According to r²SCAN, HgZnS2 in Pna21 (at 300 K) has a lattice thermal conductivity of 1.2 W/(m K), an isotopically pure lattice thermal conductivity of 1.2 W/(m K), a lattice thermal conductivity in 100 nm grains of 0.84 W/(m K), a lattice thermal diffusivity of 0.71 mm²/s, an isochoric heat capacity of 1.70 MJ/(m³ K) and a heat capacity weighted anharmonic linewidth percent of frequency of 2.9.

According to r²SCAN, La₂ZnO₄ in Pnma, No. 62 (at a temperature of 300 K) has a lattice thermal conductivity of 3.7 W/(m K), an isotopically pure lattice thermal conductivity of 3.7 W/(m K), a lattice thermal conductivity in 100 nm grains of 2.4 W/(m K), a lattice thermal diffusivity of 1.8 mm²/s, an isochoric heat capacity of 2.03 MJ/(m³ K) and a heat capacity weighted anharmonic linewidth percent of frequency of 3.4.

At the r2SCAN+rVV10 level, ordered W₀.₅Mo₀.₅Se₂ in P3̄m1, No. 164 (at a temperature of 600 K) shows a lattice thermal conductivity (a) of 26 W/(m K), a lattice thermal conductivity (b) of 26 W/(m K) and a lattice thermal conductivity (c) of 0.73 W/(m K).

At the r2SCAN+rVV10 level, ordered Ga₀.₇₅Al₀.₂₅Se in P6₃mc, No. 186 (at a temperature of 600 K) shows a lattice thermal conductivity of 7.9 W/(m K), an isotopically pure lattice thermal conductivity of 8.1 W/(m K), a lattice thermal conductivity in 100 nm grains of 5.1 W/(m K), a lattice thermal diffusivity of 4.8 mm²/s, an isochoric heat capacity of 1.65 MJ/(m³ K) and a heat capacity weighted anharmonic linewidth percent of frequency of 1.8.

At the r²SCAN level, SrSnIrO₆ in P3̄1c, No. 163 (at a temperature of 600 K) shows a lattice thermal conductivity of 2.7 W/(m K), an isotopically pure lattice thermal conductivity of 2.7 W/(m K), a lattice thermal conductivity in 100 nm grains of 2.2 W/(m K), a lattice thermal diffusivity of 1.0 mm²/s, an isochoric heat capacity of 2.65 MJ/(m³ K) and a heat capacity weighted anharmonic linewidth percent of frequency of 3.2.

According to r2SCAN+U, MgNiO₂ in I4₁/amd, No. 141 (at a temperature of 300 K) has a lattice thermal conductivity (a) of 39 W/(m K), a lattice thermal conductivity (b) of 39 W/(m K) and a lattice thermal conductivity (c) of 36 W/(m K).

According to r²SCAN, InGa₂N₃ in Cc, No. 9 (at a temperature of 600 K) has a lattice thermal conductivity (a) of 29 W/(m K), a lattice thermal conductivity (b) of 26 W/(m K) and a lattice thermal conductivity (c) of 29 W/(m K).

According to r²SCAN, SrPdF₄ in I4/mcm, No. 140 (at a temperature of 300 K) has a lattice thermal conductivity of 5.4 W/(m K), an isotopically pure lattice thermal conductivity of 5.4 W/(m K), a lattice thermal conductivity in 100 nm grains of 3.6 W/(m K), a lattice thermal diffusivity of 2.3 mm²/s, an isochoric heat capacity of 2.39 MJ/(m³ K) and a heat capacity weighted anharmonic linewidth percent of frequency of 2.8.

At the r²SCAN level, La2Pd2O5 in P42/m (at 300 K) shows a lattice thermal conductivity of 8.4 W/(m K), an isotopically pure lattice thermal conductivity of 8.6 W/(m K), a lattice thermal conductivity in 100 nm grains of 4.9 W/(m K), a lattice thermal diffusivity of 3.5 mm²/s, an isochoric heat capacity of 2.41 MJ/(m³ K) and a heat capacity weighted anharmonic linewidth percent of frequency of 1.1.

According to r²SCAN, Rb₂ThF₆ in P6̄2m, No. 189 (at a temperature of 300 K) has a lattice thermal conductivity (a) of 1.4 W/(m K), a lattice thermal conductivity (b) of 1.4 W/(m K) and a lattice thermal conductivity (c) of 3.1 W/(m K).

At the r²SCAN level, KPO₂NH in R3̄, No. 148 (at a temperature of 300 K) shows a lattice thermal conductivity (a) of 0.83 W/(m K), a lattice thermal conductivity (b) of 0.83 W/(m K) and a lattice thermal conductivity (c) of 1.0 W/(m K).

At the r2SCAN+U level, Mg₅VO₆ in C2/m, No. 12 (at a temperature of 600 K) shows a lattice thermal conductivity (a) of 14 W/(m K), a lattice thermal conductivity (b) of 13 W/(m K) and a lattice thermal conductivity (c) of 14 W/(m K).